First-principles data

Calculations on SiC in I212121 with PBEsol yield a conventional cell volume of 173.6 Å³ and a number of atoms in the cell of 16.
Calculations on Sr2BiCu3O6 in P4/mmm with r2SCAN yield a unit cell volume (12 atoms) of 170.2 Å³.
With PET-OMat-S (machine-learned potential), we obtain for HfNiSiGe in Pm a unit cell volume of 121.8 Å³, a number of atoms in the cell of 8 and a volume per atom of 15.22 Å³.
With PET-OMAD-S (machine-learned potential), we obtain for Sr3PtAl2InSn2 in Amm2 a cell volume V (18 atoms) of 452.7 Å³.
Calculations on YAgSn in P63mc with r2SCAN yield a conventional cell volume (6 atoms) of 142.8 Å³.
With PBEsol, we obtain for Al2B4N5As in R3 a volume of the conventional unit cell (hexagonal axes) of 326.0 Å³ and a number of formula units Z of 3.
With r2SCAN+rVV10, we obtain for Cu2SnBr6 in P-1 a volume of the unit cell of 239.0 Å³ and a number of formula units Z of 1.
With r2SCAN, we obtain for ordered Mg0.75Cd0.25O in Pm-3m a conventional cell volume of 84.77 Å³ and a number of atoms in the cell of 8.
Calculations on CaC7 in Cmmm with PBEsol yield a volume of the conventional unit cell of 335.0 Å³ and a number of formula units Z of 4.
With r2SCAN, we obtain for MgSn2 in C2/m a volume of the unit cell of 302.5 Å³ and a number of atoms in the cell of 12.
With SG4, we obtain for WRuNi2 in I-4m2 a unit-cell volume of 99.65 Å³ and a number of formula units Z of 2.
Calculations on AlMoO3 in P21/c with r2SCAN+U yield a volume of the conventional unit cell (Z = 4) of 198.0 Å³ and a volume per atom of 9.900 Å³.
Calculations on ScMo3 in Fm-3m with r2SCAN yield a unit cell volume (Z = 4) of 262.6 Å³ and a volume per atom of 16.41 Å³.
With PBEsol, we obtain for La3Al3N2O6 in Cm a volume of the conventional unit cell of 417.3 Å³ and a number of atoms in the cell of 28.
With PET-OMat-S+D3(BJ) (machine-learned potential), we obtain for In3Ga3Sb5P in P31m a volume of the unit cell of 361.9 Å³, a number of formula units Z of 1 and a volume per atom of 30.16 Å³.
Calculations on SnSi4Ge5 in R3m with LDA yield a conventional cell volume (hexagonal axes) of 676.4 Å³, a number of formula units Z of 3 and a volume per atom of 22.55 Å³.
With HSEsol, we obtain for AuPd4 in I4/mmm a unit cell volume (10 atoms) of 150.2 Å³.
Calculations on CdCl2 in R-3m with vdW-DF2 yield a conventional cell volume (hexagonal axes, 9 atoms) of 245.3 Å³.
Calculations on CaHg2 in C2/m with r2SCAN (remark: doubtful) yield a cell volume V of 302.1 Å³ and a number of atoms in the cell of 12.
With r2SCAN, we obtain for MgCu3Au4 in Pmma a cell volume (16 atoms) of 242.4 Å³ and a volume per atom of 15.15 Å³.
With r2SCANh, we obtain for RbNa2AgO2 in I4/mmm a conventional cell volume of 215.3 Å³ and a number of formula units Z of 2.
Calculations on Fe3Pd in P2/m with PBEsol yield a unit cell volume (Z = 1) of 49.77 Å³ and a volume per atom of 12.44 Å³.
Calculations on Ti6CoCu5 in C2/m with EAM (force field) yield a cell volume (Z = 2) of 350.5 Å³.
Calculations on Cu13Mg3Co4Pt3Rh3O26 in R3 with r2SCAN+U yield a unit cell volume (hexagonal axes) of 1733 Å³ and a number of atoms in the cell of 156.